DFT results

r²SCAN+rVV10 gives Sc2O5Se [P2_1/c, #14] (non-spin-polarized) a calculated least direct gap of 4.37 eV.
WC predicts that Zn4CoY [F-43m, #216] has a hole mass (harmonic mean over directions) of 0.181 m_e.